DFT results

* Li6CS in P-6m2: AM05 conventional cell volume 97.84 Å³, number of atoms in the cell 8
* WMoSe2Te2 in P3m1: rev-vdW-DF2 unit cell volume 274.5 Å³, number of formula units Z 2
* MgAuP in P6_3/mmc: SCAN unit cell volume (6 atoms) 106.9 Å³, volume per atom 17.81 Å³
* ZrTe2Se in P2_1/m: r2SCAN+D4 unit cell volume 227.5 Å³, number of formula units Z 2
* Sm3NiAlS7 in P6_3: r2SCAN unit cell volume 508.1 Å³, number of formula units Z 2
* Al4Sb2AsP in P-42m: WC unit cell volume 204.9 Å³, number of atoms in the cell 8
* VW2Mo2 in C2/m: r2SCAN cell volume 152.7 Å³, number of formula units Z 2
* LuAlF6 in P-31c: r2SCAN unit cell volume 202.1 Å³, number of atoms in the cell 16, volume per atom 12.63 Å³
* RbAgBe2F6 in C2/c: r2SCAN volume of the unit cell 541.6 Å³, number of formula units Z 4, volume per atom 13.54 Å³
* BaSrSnGe in Amm2: PBEsol unit cell volume 263.8 Å³, number of formula units Z 2
* La3Pd2Cu in P2_1/m: r2SCAN volume of the unit cell 305.5 Å³, number of atoms in the cell 12
* TiW4C5 in P-6m2: r2SCAN conventional cell volume (20 atoms) 205.6 Å³